Computed values

- cubic Y-Ru compound Y4Ru3 (I-43m), Ru-99 Mossbauer data: r2SCAN Ru Mössbauer shift δ (w.r.t. Ru metal) -0.08 mm/s, eQV_zz(Ru) 0.69 mm/s, electric field gradient V_zz at Ru 8.93 ×10²¹ V/m², quadrupole asymmetry parameter for ruthenium 0.00
- cubic Sr-Ru-Bi compound SrRu4Bi12 (Im-3), Ru-99 Mossbauer data: r²SCAN+rVV10 Ru Mössbauer shift δ (w.r.t. Ru metal) -0.61 mm/s, eQV_zz(Ru) 0.31 mm/s, electric field gradient V_zz at Ru 3.95 ×10²¹ V/m², quadrupole asymmetry parameter for ruthenium 0.00